crystal & space group & theory & remark & result \\
\hline
W$_{4}$Se$_{3}$Te$_{5}$ & P3m1 & rev-vdW-DF2 & - & cell volume V 282.7 Å³; number of formula units Z 1 \\
Si$_{3}$C & P3m1 & GFN1-xTB (tight binding) & - & volume of the conventional unit cell 196.4 Å³; number of atoms in the cell 12; volume per atom 16.37 Å³ \\
CdBi$_{2}$S$_{4}$ & C2/m & r2SCAN & - & unit cell volume 704.2 Å³; number of atoms in the cell 28; volume per atom 25.15 Å³ \\
In$_{5}$Ir$_{2}$Ba & Immm & CHGNet 0.3.0 (machine-learned potential) & doubtful: it relaxed to a cell whose proportions differ from the given one's by over 8% & unit-cell volume (Z = 2) 392.7 Å³ \\